Laboratory data

composition, source, cell volume V [Å³]
"Ag2FeSnS4 (hocartite, stannite type, I-42m, Z = 2)", experimental, 361.1